DFT results

With HSE06+BSE, we obtain for NaAlS2 (space group No. 15) a refractive index at 589 nm including excitonic effects of 2.212.
When ZnSiN2 (Pna21) is measured, the refractive index is 2.179 (film, at 676.4 nm, in the basal plane, TE min guided mode, assumed to be n_x). Calculations on chalcopyrite ZnSiN2 (-0.5% (001) biaxial strain) with HSE06+BSE yield a refractive index at 589 nm including excitonic effects of 2.332.